Calculated properties

Ca₄Zn₃F₁₄ [P-62m]; r²SCAN (remark: signs depend on the cell's orientation); electronic contribution to the Pockels coefficient r11 -0.13 pm/V
ScWCr [Imma]; r²SCAN; worst-axis resistivity scaling figure of merit ρ_0 × λ 43.6 ×10⁻¹⁶ Ω m²